First-principles data

Crystal  Symmetry  Theory  Remark  Result
empressite (AgTe)  -  vdW-DF3-opt2  -  volume of the conventional unit cell 826.6 Å³; number of atoms in the cell 32
SrAu2ZnGa  I-4m2  r2SCAN+D4  -  unit cell volume (Z = 2) 212.8 Å³
BaSrZrSnO6  F-43m  rigid-ion Morse (force field)  -  volume of the conventional unit cell (40 atoms) 566.5 Å³
LaTeI  P4/nmm  r2SCAN  -  cell volume V 210.1 Å³; number of formula units Z 2
HfFeGe2  Immm  PBE  -  cell volume V (Z = 12) 737.3 Å³
TiPdAl  P6_3/mmc  MACE-MPA-0 (machine-learned potential)  -  unit cell volume (6 atoms) 92.39 Å³
HfZr2TiTe8  P2/m  rVV10  -  conventional cell volume (12 atoms) 365.8 Å³
Ge4S2SeTe  R3m  PBEsol  doubtful: the cell's symmetry or starting geometry may have kept it from a lower structure  unit cell volume (hexagonal axes) 509.0 Å³; number of formula units Z 3